| Formula | Symmetry | Functional | Average volume per atom [Å3/atom] |
|---|---|---|---|
| orthorhombic SrFe₂As₄ | Fddd, no. 70 | PBE | 20.7 |